monoclinic AsBeGeP (space group Cc) by r2SCAN (remark: signs depend on the cell's orientation) → piezo constant e11 -0.05 C/m², piezo constant e12 -0.04 C/m², piezo constant e13 -0.05 C/m², piezo constant e15 0.15 C/m², piezo constant e24 -0.14 C/m², piezo constant e26 0.02 C/m²
tetragonal Mn-Be compound MnBe12 (space group I4/mmm) by r2SCAN → maximum ρλ over the transport axes 21.3 ×10⁻¹⁶ Ω m², current spin polarisation P -17 %